monoclinic HfO2, Sr_Hf–F_O center by HSE06 hybrid DFT => total spin moment for q = -1 0 μ_B
zinc-blende GaAs (F-43m), Zn on Ga's site next to a vacancy of As by HSE06 hybrid DFT => total spin moment for q = +2 0 μ_B, total spin moment for q = 0 0 μ_B
cubic diamond (C), B_C–Al_C center by HSE06 hybrid DFT => total spin moment for q = +1 1 μ_B, total spin moment for q = 0 0 μ_B, total spin moment for q = -1 1 μ_B, total spin moment for q = -2 0 μ_B
wurtzite ZnO (P63mc), Cl on O's site next to Cl on O's site by HSE06 hybrid DFT => total spin moment for q = +2 0 μ_B
ordered Hf0.5Zr0.5O2 (#7), Si_Hf–La_Hf center, ordered mixed crystal by HSE06 hybrid DFT => total spin moment for q = 0 1 μ_B
alpha-quartz SiO2 (#154), Ge_Si–As_Si center by HSE06 hybrid DFT => total spin moment for q = +1 0 μ_B
monoclinic ZrO2, F_i–Ti_Zr center by HSE06 hybrid DFT (remark: Ti_Zr–F_i(+1) can rearrange into a lower defect; Ti_Zr–F_i(+1) is lower with its parts further apart; the host may rearrange around Ti_Zr–F_i(+1); a lower state of Ti_Zr–F_i(+1) may be missing; Ti_Zr–F_i can rearrange into a lower defect) => total spin moment for q = +1 2 μ_B
GaN, F_i–V_Ga center by HSE06 hybrid DFT (remark: v_Ga–F_i(0) can rearrange into a lower defect; v_Ga–F_i can rearrange into a lower defect; another spin is within 0.1 eV) => total spin moment for q = 0 2 μ_B
zircon-type ZrSiO4, P_Si–P_Si center by HSE06 hybrid DFT (remark: some electrons of P_Si–P_Si(-4) may be the host's own; P_Si–P_Si(-4) may not be converged) => total spin moment for q = -4 0 μ_B
cubic Cu2O (#224), V_O–V_Cu center by HSE06 hybrid DFT => total spin moment for q = 0 1 μ_B, total spin moment for q = -1 0 μ_B
AlN, Mg_Al–Ca_Al center by HSE06 hybrid DFT (remark: another spin is within 0.1 eV) => total spin moment for q = +1 1 μ_B, total spin moment for q = 0 2 μ_B
2H-MoS2, V_Mo–Se_S center by HSE06 hybrid DFT => total spin moment for q = 0 2 μ_B, total spin moment for q = -1 1 μ_B, total spin moment for q = -2 0 μ_B
4H-SiC (#186), S_C–As_Si center by HSE06 hybrid DFT => total spin moment for q = +3 0 μ_B, total spin moment for q = +2 1 μ_B, total spin moment for q = +1 0 μ_B